Compound & Symmetry & Functional & Result \\
\hline
KVI4 & P-1 & r²SCAN+U+rVV10 & distance to the convex hull 63 meV/atom; mass per unit volume 4.36 g/cm³; formation energy with SOC -0.882 eV atom⁻¹ \\
PbNiIn2O6 & R3, no. 146 & r²SCAN+U & distance to the convex hull 41 meV/atom; mass per unit volume 7.91 g/cm³; formation energy with SOC -1.478 eV atom⁻¹ \\
TaO(PO4) & Pnma, no. 62 & r2SCAN meta-GGA & distance to the convex hull 0.0 meV/atom; energy of cohesion 6.46 eV atom⁻¹; mass per unit volume 4.75 g/cm³; formation energy with SOC -2.809 eV atom⁻¹ \\
Ag7Zr6F31 & R-3, no. 148 & r2SCAN meta-GGA & distance to the convex hull 0.0 meV/atom; energy of cohesion 5.01 eV atom⁻¹; mass per unit volume 5.73 g/cm³ \\